Calculated properties

RbMgI3 (space group Pnma) by r2SCAN+rVV10 → square root of the per-axis mean-square displacement (MSD) of Rb at 298 K 0.169 Å, square root of the per-axis mean-square displacement (MSD) of Mg at 298 K 0.148 Å, square root of the per-axis mean-square displacement (MSD) of I at 298 K 0.142 Å
BeCdGe2As4 (space group I-4) by r²SCAN → square root of the per-axis mean-square displacement (MSD) of Be at 298 K 0.105 Å, square root of the per-axis mean-square displacement (MSD) of Cd at 298 K 0.109 Å, square root of the per-axis mean-square displacement (MSD) of Ge at 298 K 0.088 Å, square root of the per-axis mean-square displacement (MSD) of As at 298 K 0.089 Å
Cs2CeCl6 (space group P-3m1) by r2SCAN+rVV10 → square root of the per-axis mean-square displacement (MSD) of Cs at 298 K 0.164 Å, square root of the per-axis mean-square displacement (MSD) of Ce at 298 K 0.126 Å, square root of the per-axis mean-square displacement (MSD) of Cl at 298 K 0.173 Å
Mn3Ni5 (space group Cmmm) by r²SCAN → square root of the per-axis mean-square displacement (MSD) of Mn at 298 K 0.066 Å, square root of the per-axis mean-square displacement (MSD) of Ni at 298 K 0.067 Å
cuprorivaite (CaCuSi4O10) by r²SCAN → square root of the per-axis mean-square displacement (MSD) of Ca at 298 K 0.089 Å, square root of the per-axis mean-square displacement (MSD) of Cu at 298 K 0.078 Å, square root of the per-axis mean-square displacement (MSD) of Si at 298 K 0.075 Å, square root of the per-axis mean-square displacement (MSD) of O at 298 K 0.114 Å
YPd2O4 (space group I41/a) by r²SCAN → square root of the per-axis mean-square displacement (MSD) of Y at 298 K 0.070 Å, square root of the per-axis mean-square displacement (MSD) of Pd at 298 K 0.066 Å, square root of the per-axis mean-square displacement (MSD) of O at 298 K 0.077 Å
SrMo3O6(PO4)2 (space group P21/m) by r2SCAN+U → square root of the per-axis mean-square displacement (MSD) of Sr at 298 K 0.101 Å, square root of the per-axis mean-square displacement (MSD) of Mo at 298 K 0.074 Å, square root of the per-axis mean-square displacement (MSD) of P at 298 K 0.073 Å, square root of the per-axis mean-square displacement (MSD) of O at 298 K 0.109 Å
Mg10Si3O14F4 (space group Pnnm) by r²SCAN → square root of the per-axis mean-square displacement (MSD) of Mg at 298 K 0.068 Å, square root of the per-axis mean-square displacement (MSD) of Si at 298 K 0.055 Å, square root of the per-axis mean-square displacement (MSD) of O at 298 K 0.066 Å, square root of the per-axis mean-square displacement (MSD) of F at 298 K 0.082 Å